Crystal	Symmetry	Case	Functional	Mean IS (vs. NpAl2) [mm/s]
cerium neptunium oxide CeNp3O8	Cmmm, No. 65	237Np Mössbauer spectrum	DFT-r2SCAN	-5